Formula, Symmetry, Theory, Second-order elastic constant C44 [GPa], Second-order elastic constant C55 [GPa], Second-order elastic constant C66 [GPa], Second-order elastic constant C14 [GPa], Second-order elastic constant C15 [GPa], Second-order elastic constant C16 [GPa]
C7H10B2O5, P-1, r2SCAN+rVV10, 11.2, 12.8, 8.4, 3.5, 12.5, 4.0